First-principles data

r2SCAN+SOC predicts that C$_{12}$H$_{14}$Cl$_2$N$_2$O$_2$ (C2/c) has a SOC-induced valence-band spin splitting of 0.00 meV, a spin-splitting coefficient α$_{VB}$ of 0.00 eV Å, a magnitude of the conduction-band spin splitting of 0.00 meV and a spin-splitting coefficient α$_{CB}$ of 0.00 eV Å.